According to r²SCAN+rVV10, Rb4AuICl2 (P2/m) has an energy above hull (E_hull) of 45 meV/atom, an atomisation energy per atom of 2.99 eV atom⁻¹, a calculated density of 3.86 g/cm3 and a heat of formation with spin-orbit effects included of -1.568 eV atom⁻¹.
At the r²SCAN+rVV10 level, a cubic BaO(100)/orthorhombic ZnSb(100) stack shows a work of separation of 0.420 J/m2, a shortest film–substrate distance of 2.15 Å and an interface dipole potential step ΔV of -2.08 eV.
According to r2SCAN, SrLu2O4 (Fd-3m) has an oxygen electric field gradient (EFG) asymmetry parameter of 0.00, a magnitude of the O quadrupole coupling constant of 1.44 MHz and a highest nuclear quadrupole resonance frequency of oxygen of 0.431 MHz.
As measured, LaFeO3 (perovskite, Pnma) has a density of 6.631 g/cm³ (from unit-cell volume). At the r²SCAN+U level, rhombohedral LaFeO3 shows a calculated density of 6.63 g/cm3 and a formation energy with respect to competing phases of 6 meV/atom.
According to HSE06, Rb3Dy2TmS6 (C2/m) (remark: 4f levels left out) has a calculated E_gap of 3.2 eV.
According to r²SCAN+rVV10, Rb2Cu2AuBr6 (C2/m) has a magnitude of the Cu quadrupole coupling constant of 34.7 MHz and a highest nuclear quadrupole resonance frequency of copper of 18.0 MHz.
At the r2SCAN level, YCrO4F (C2/m) shows an yttrium electric field gradient (Vzz) of -4.41 ×10²¹ V/m², an yttrium electric field gradient (EFG) asymmetry parameter of 0.37, a chromium electric field gradient (Vzz) of 3.26 ×10²¹ V/m², a chromium electric field gradient (EFG) asymmetry parameter of 0.70, a magnitude of the Cr quadrupole coupling constant of 11.8 MHz and a highest nuclear quadrupole resonance frequency of chromium of 6.37 MHz.
At the r2SCAN level, TlMoO2(PO4) (Fddd) shows a bulk modulus B of 46 GPa.